Calculated properties

At the r2SCAN level, Nb3 Pd1 (No. 65) shows a volume of the unit cell of 136.7 Å³ and a number of formula units Z of 2.
At the GAM level, Au1 Br3 Rb4 (No. 65) shows a volume of the unit cell (Z = 2) of 698.7 Å³ and a volume per atom of 43.67 Å³.
According to r2SCAN, Ir2 La1 Zn2 (No. 139) has a volume of the unit cell (Z = 2) of 185.2 Å³.
According to PBE, Al1 As1 In1 Sb1 (No. 25) has a volume of the unit cell of 118.6 Å³ and a number of atoms in the cell of 4.
According to r2SCAN, B4 Mo3 Ta1 W4 (No. 38) has a volume of the unit cell of 297.2 Å³ and a number of atoms in the cell of 24.
At the PBEsol level, Au1 Pd3 Sb6 Sn2 (No. 148) shows a volume of the unit cell (hexagonal axes, Z = 3) of 830.0 Å³.
At the PET-OMAD-S+D3(BJ) (machine-learned potential) level, As6 Ga2 In3 Sc1 (No. 8) shows a volume of the unit cell (24 atoms) of 610.0 Å³.
At the SOGGA level, Mg1 O3 V1 (No. 63) shows a volume of the unit cell (20 atoms) of 276.4 Å³.